{"formula": "Ag1 Cs2 Li1 Po2", "sg": "Pmma, orthorhombic", "xc": "r2SCAN+rVV10", "elastic shear modulus [GPa]": 12, "E-modulus [GPa]": 31}
{"formula": "LaRuGe", "sg": "P4/nmm", "xc": "r2SCAN meta-GGA", "elastic shear modulus [GPa]": 37, "E-modulus [GPa]": 94}
{"formula": "NbGaSi", "sg": "C2/c", "xc": "r2SCAN meta-GGA", "elastic shear modulus [GPa]": 108, "E-modulus [GPa]": 264}
{"formula": "Co1 Ge2 Li2 Ni3", "sg": "P-4m2, tetragonal", "xc": "r2SCAN meta-GGA", "elastic shear modulus [GPa]": 70, "E-modulus [GPa]": 181}